First-principles data

optB88-vdW gives chalcopyrite magnesium silicon diphosphide a cell volume of 337.6 Å³ and a number of formula units Z of 4.
HISS predicts that SnHgAs$_{2}$ (I$\bar{4}$2d) has a cell volume of 444.9 Å³ and a number of formula units Z of 4.